With r²SCAN+rVV10, we obtain for LaSbS2Br2 (P21/c) an energy above hull of 0.0 meV/atom, a cohesive energy of 4.22 eV/atom, a density of 4.75 g/cm³ and a formation energy with spin-orbit coupling of -1.522 eV/atom.
With DFT (r2SCAN), we obtain for Ba2YBiO6 (C2/m) an energy above hull of 0.0 meV/atom, a cohesive energy of 5.43 eV/atom, a density of 7.00 g/cm³ and a formation energy with spin-orbit coupling of -2.627 eV/atom.